Computed values

Q: What does HSE06 hybrid DFT give for LuNbS4 [#13]?
A: The calculated energy band gap is 1.39 eV.

Q: What does HSE06+D3 give for PbSn11S24 [R-3]?
A: The calculated energy band gap is 1.70 eV.

Task: estimate the N12 result for Ti3V3C2N4 [#156].
Answer: calculated energy band gap 0.00 eV

Q: What does HSE06 hybrid DFT give for Ni2SnTe [#187]?
A: The calculated energy band gap is 0.00 eV.

Task: estimate the HSE06 hybrid DFT result for Cs16Rb8La8H4OF42 [#1].
Answer: calculated energy band gap 4.47 eV

Q: What does r2SCAN meta-GGA give for Na2TeF6 [P-31c]?
A: The calculated energy band gap is 4.12 eV.

Q: What does HSE06 hybrid DFT give for MgPdTe [#216]?
A: The calculated energy band gap is 0.00 eV.

Task: estimate the r2SCAN meta-GGA result for In5AlP6 [#25] (using the In5AlAs6 cell parameters).
Answer: calculated energy band gap 0.76 eV

Q: What does WC give for CsLiWO4 [#82]?
A: The calculated energy band gap is 4.97 eV.

Q: What does HSE06 hybrid DFT give for NiSi3P2 [#1]?
A: The calculated energy band gap is 0.00 eV.

Q: What does r²SCAN+rVV10 give for SnGeSe3 [#14]?
A: The calculated energy band gap is 1.05 eV.

Task: estimate the SCAN result for HfPtS4 [#164] (-1% (0001) biaxial strain).
Answer: calculated energy band gap 0.96 eV

Q: What does HSE06 hybrid DFT give for LuAs2P [#6] (remark: doubtful)?
A: The calculated energy band gap is 0.23 eV.

Q: What does r2SCAN meta-GGA give for Ta2WGe2 [#127] (-3% (001) biaxial strain)?
A: The calculated energy band gap is 0.00 eV.

Task: estimate the r²SCAN+rVV10 result for Rb2Er(SeO3)F3 [#160] (remark: 4f levels left out).
Answer: calculated energy band gap 5.42 eV

Q: What does HSE06 hybrid DFT give for CaP [#189]?
A: The calculated energy band gap is 1.00 eV.